Zr2Pt4Zn3 (C2/m, No. 12) by r2SCAN meta-GGA -> lightness (L*) 77, CIELAB a* (+ red, − green) 3, CIELAB yellow-blue coordinate b* 2, chroma C* 4
Ta3PdCu(101) (I4mm, No. 107), terminated by Ta over Cu, Ta and Ta by r2SCAN meta-GGA -> work function φ 3.6 eV
o-hafnium oxide (Pca21, No. 29), Sr substituting for Hf adjacent to Zr substituting for Hf (Sr_Hf–Zr_Hf) by HSE06 hybrid DFT (remark: the host may rearrange around Sr_Hf–Zr_Hf(+1); the host may rearrange around Sr_Hf(+1)) -> binding energy of the complex for (Sr_Hf–Zr_Hf)^{+} formed from Sr_Hf^{+} + Zr_Hf^{0} (positive = bound) 0.01 eV
Y5Si2Bi2 (Cmce, No. 64) by r²SCAN+rVV10 -> Y 4d PDOS at E_F (states/eV/Y atom) 0.93, Si 3p PDOS at E_F (states/eV/Si atom) 0.069, Bi 6s PDOS at E_F (states/eV/Bi atom) 0.007, Bi 6p PDOS at E_F (states/eV/Bi atom) 0.067
amorphous Al70Si30 oxide by r²SCAN+rVV10 (remark: a learned potential made the glass) -> volumetric mass density 2.93 g/cm^3
Na2Ti3Cl8 (R-3m, No. 166) by r²SCANh -> theoretical lowest direct bandgap 2.21 eV, crystal density 2.52 g/cm^3, formation energy with respect to competing phases 6 meV per atom
Pd7InAs2 (I4/mmm, No. 139) by r2SCAN meta-GGA -> C_abs/V of a small sphere in water (400–700 nm) 20 μm²/μm³, C_abs/V of a small sphere in water (700–1350 nm) 4.2 μm²/μm³
1T-VSeS (P3m1) by r²SCAN+rVV10 -> reflectance at a wavelength of 450 nm 33 %, reflectance at a wavelength of 550 nm 45 %, reflectance at a wavelength of 633 nm 47 %, reflectance at a wavelength of 650 nm 46 %
B1 scandium monoselenide(110), 3.8 Å film by HISS -> theoretical band gap 0.0 eV
BaCa2Zn2Si2 (R-3m) by r2SCAN meta-GGA -> size of the Ca NMR quadrupolar coupling C_Q 2.06 MHz, highest nuclear quadrupole resonance frequency of calcium 0.441 MHz, electric field gradient (EFG) V_zz at zinc nuclei 5.20 ×10²¹ V/m², asymmetry parameter of the electric field gradient at Zn 0.00, size of the Zn NMR quadrupolar coupling C_Q 15.3 MHz, highest nuclear quadrupole resonance frequency of zinc 4.60 MHz
Mn2Am2O7 (Fd-3m, No. 227) by r²SCAN+U -> formation enthalpy -2.6 eV/atom
K2USn2S6 (C2/m) by r²SCAN+rVV10 -> mean K Bader volume 21.8 Å3, mean U Bader volume 17.8 Å3, mean Sn Bader volume 22.0 Å3, mean S Bader volume 32.5 Å3